DFT results

According to r²SCAN, CuP4O11 (P-1) (remark: without LO-TO splitting) has a highest optical phonon frequency at Γ of 1371 cm⁻¹.

At the SevenNet-l3i5 (machine-learned potential) level, LaGeNbO6 (P-31c) (remark: without LO-TO splitting) shows a highest optical phonon frequency at Γ of 695 cm⁻¹.

At the PBEsol level, CuIrLaCa (Amm2) (remark: without LO-TO splitting) shows a highest optical phonon frequency at Γ of 189 cm⁻¹.

At the r²SCAN level, Mg3ZnO4 (Pm-3m) (remark: without LO-TO splitting) shows a highest optical phonon frequency at Γ of 537 cm⁻¹.